DFT results

| crystal | symmetry | case | method | result |
|---|---|---|---|---|
| AlPd12Hf3 | P4/mmm, No. 123 | - | r²SCAN | calculated Eg^SOC 0.00 eV |
| Ta2NbS6 | C2/m | - | r²SCAN+rVV10 | calculated Eg^SOC 0.00 eV |
| YPt6Sb | P4/mmm | - | HSE | calculated Eg^SOC 0.00 eV |
| CuPdNiSb | F-43m, No. 216 | - | r²SCAN | calculated Eg^SOC 0.00 eV |
| La6P2Te3S | C2/m | - | HSE | calculated Eg^SOC 0.00 eV |
| CuGaTe0.208Se1.792 | I-42d, No. 122 | disordered solid solution | HSE | calculated Eg^SOC 1.30 eV; calculated Eg bowing factor 0.68 eV |
| Au5GeBi | P4/mmm, No. 123 | - | HSE | calculated Eg^SOC 0.00 eV |
| MgNa2Si5O12 | P2/c, No. 13 | - | HSE | calculated Eg^SOC 7.01 eV |